{"compound": "beta-Mo2ZrO8", "method": "vdW-DF3-opt2", "magnetic moment [μB/formula unit]": 0.00}
{"compound": "EuOs2C2", "space_group": "Fddd", "method": "PBE+U", "remark": "another spin order may be lower", "net magnetic moment [μB per formula unit]": 6.99}
{"compound": "barium iridium boride Ba2IrB", "space_group": "Cmcm", "method": "optB86b-vdW", "net magnetisation per formula unit [μ_B]": 0.00}
{"compound": "indium aluminum oxide In5AlO4", "space_group": "P-3m1", "method": "r2SCAN meta-GGA", "magnetic moment [μB/formula unit]": 0.00}
{"compound": "platinum molybdenum oxide PtMoO4", "space_group": "P21/c", "method": "r2SCAN+U", "net magnetic moment [μB per formula unit]": 0.00}
{"compound": "intermetallic KNiIn8", "space_group": "Fm-3m", "method": "r2SCAN meta-GGA", "net magnetic moment [μB/formula unit]": 0.00}
{"compound": "CsLiMnTe2", "space_group": "I-4m2", "method": "r2SCAN+rVV10", "magnetic moment [μB per formula unit]": 0.00}
{"compound": "intermetallic FeZn", "space_group": "P4/mmm", "method": "HSE06 hybrid DFT", "magnetic moment [μB/formula unit]": 2.78}
{"compound": "In2CrTeO8", "space_group": "Cmmm", "method": "r2SCAN meta-GGA", "remark": "other calculations of this phase find no net moment", "net moment [μB/formula unit]": 2.00}
{"compound": "beta-Al3Dy", "method": "GGA-PBEsol", "remark": "4f moments left out", "magnetic moment [μB/formula unit]": 0.00}
{"compound": "ReAgKBrCl5", "space_group": "P1", "method": "TM", "remark": "another spin order may be lower", "magnetic moment per formula unit [μB]": 3.00}
{"compound": "magnesium vanadium molybdenum oxide MgVMoO4", "space_group": "Imma", "method": "r2SCAN+U", "net magnetic moment [μB per formula unit]": 0.00}
{"compound": "intermetallic Pd4NiAu", "space_group": "P4/mmm", "method": "LDA (VWN)", "remark": "doubtful; another spin order may be lower", "net moment [μB/formula unit]": 1.67}
{"compound": "AgFeC2O6", "space_group": "R-3", "method": "r2SCAN meta-GGA", "total spin moment [μB/formula unit]": 0.00}
{"compound": "niobium sulfide NbS", "space_group": "I41md", "method": "r2SCAN meta-GGA", "total spin moment per formula unit [μB]": 0.00}
{"compound": "Al3LiN2O2F12", "space_group": "R-3m", "method": "r2SCAN+rVV10", "magnetic moment per formula unit [μB]": 0.00}
{"compound": "BiInNi2ZrTh", "space_group": "Fdd2", "method": "r2SCAN meta-GGA", "net moment [μB/formula unit]": 0.00}
{"compound": "Ba2NaNH2", "space_group": "P-3m1", "method": "r2SCAN+rVV10", "magnetic moment [μB per formula unit]": 0.00}
{"compound": "calcium manganese fluoride CaMn2F6", "space_group": "I4/mmm", "method": "r2SCAN+U", "net moment per formula unit [μB]": 0.00}
{"compound": "Ba7Mn6O19", "space_group": "C2/m", "method": "r2SCAN meta-GGA", "magnetic moment per formula unit [μB]": 0.00}
{"compound": "Cd6Si2As5Cl5", "space_group": "C2", "method": "r2SCAN+rVV10", "total magnetic moment per formula unit [μB]": 0.00}
{"compound": "cesium tantalum molybdenum nitride CsTa7Mo2N10", "space_group": "P-6m2", "method": "r2SCAN+rVV10", "net magnetic moment [μB/formula unit]": 0.00}
{"compound": "RbSrBr3", "space_group": "Pnma", "method": "GGA-PBE", "total spin moment per formula unit [μB]": 0.00}
{"compound": "cesium lithium zirconium telluride CsLiZrTe3", "space_group": "Cmcm", "method": "r2SCAN meta-GGA", "total magnetic moment [μB/formula unit]": 0.00}